Calculated properties

formula; space group; system; method; remark; result
Cu2WO4; P-1; N on O's site, site 2i at 0.13 0.66 0.6, in the growth that favours it most; r2SCAN with HSE06 band edges; further charges may be stable; "formation energy at the VBM for charge state 0 2.99 eV; formation energy at the VBM for charge state -1 3.52 eV"
cubic HfO₂(111)/orthorhombic Y₃TaO₇(110) interface; -; -; r2SCAN+rVV10; -; "work of separation (WoS) 3.42 J/m²; minimum atom–atom distance between film and substrate 2.02 Å; interface dipole 0.60 eV"
GaIn₂Au₄; Cmcm; -; r2SCAN meta-GGA; -; "average net Bader charge per Au atom -0.53 e; average net Bader charge per In atom 0.75 e; average net Bader charge per Ga atom 0.61 e"
CaGa2N2; R-3m; -; r2SCAN meta-GGA; -; calculated energy gap 1.72 eV
NiCdF₄; -; film with its surfaces parallel to the (010) planes, ~10 Å slab cut parallel to {110} of the tetragonal parent structure, with Cl occupying the outermost F sites; GGA-PBEsol; -; magnetic moment 0.33 μB/atom
Sn2Se2S; Immm; -; r2SCAN+rVV10; -; "color coordinate L* 71; CIELAB red-green coordinate a* -1; CIELAB b* (+ yellow, − blue) 2; C* (CIELAB color) 2"
Rh₂CoK₃Se₆; C2/m; -; r2SCAN meta-GGA; -; "conduction-band density-of-states effective mass 1.4 mₑ; effective density of states in the conduction band at 300 K 4.4e+19 cm^-3; gap to the next-higher conduction band 0.18 eV; effective hole mass 1.7 mₑ; density of states effective mass of holes 6.6 mₑ; N_V (300 K) 4.2e+20 cm^-3"
Al₄InCuSe₈; C2; -; r2SCAN meta-GGA; without LO-TO splitting; maximum zone-center phonon frequency (no LO-TO splitting) 401 cm^-1
GaZnAgSe₃; Cm; electron carriers; HSE06+SOC; -; "peak τ-scaled power factor σS²/τ at 300 K 1.4 ×10¹⁰ W/(m K² s); peak τ-scaled power factor σS²/τ at 600 K 3.8 ×10¹⁰ W/(m K² s); peak τ-scaled power factor σS²/τ at 900 K 6.9 ×10¹⁰ W/(m K² s)"
hexagonal GeSb4Te7; P-3m1; Br on Te's site; the study of a defect in HSE06 (with r2SCAN+rVV10's lattice and size correction); -; "defect acceptor ionization energy E_A − E_V calculated with HSE06 0.48 eV; HSE06 depth of the defect's deepest level from the nearer band edge 0.03 eV; HSE06 depth of the Br donor level below the CBM 0.03 eV"
Sr2Ge2Se5; P21/c; Sb on Se's site, site 4e at 0.1 0.09 0.94, in the growth that favours it most; r2SCAN+rVV10 with HSE06 band edges; -; "formation energy at the VBM for charge state +1 0.22 eV; formation energy at the VBM for charge state 0 1.36 eV; formation energy at the VBM for charge state -1 2.56 eV"
AlTi₃Co₄; Im3̄m; constrained to the Co₄Ti₃Fe lattice; r2SCAN meta-GGA; -; "electronic density of states near the Fermi level (within about 0.2 eV) 0.454 states/eV per atom; spin polarization near the Fermi level 82.18 %; largest local spin magnetic moment μ_spin 1.173 Bohr magnetons"
CdZn2AsI3; Pm; -; r2SCAN+rVV10; -; "cadmium electric field gradient (V_zz) -13.5 ×10²¹ V/m²; (V_xx − V_yy)/V_zz at the Cd site 0.40; arsenic electric field gradient (V_zz) 3.67 ×10²¹ V/m²; (V_xx − V_yy)/V_zz at the As site 0.37; As quadrupolar coupling constant C_Q (absolute value) 27.6 MHz; highest As NQR frequency 14.1 MHz"
Sn₅InFe₃; P6/mmm; -; r2SCAN meta-GGA; -; "mean atoms-in-molecules (AIM) basin volume for Fe 13.4 Å³; mean atoms-in-molecules (AIM) basin volume for In 28.6 Å³; mean atoms-in-molecules (AIM) basin volume for Sn 26.6 Å³"
Er(ClO4)3·H2O; P-1; -; r2SCAN meta-GGA; -; K_0 24 GPa
anti-CdI2-type Ta₂C; -; 1s core orbital of carbon; HSE06 hybrid DFT; -; Fermi-referenced E_B 282.65 eV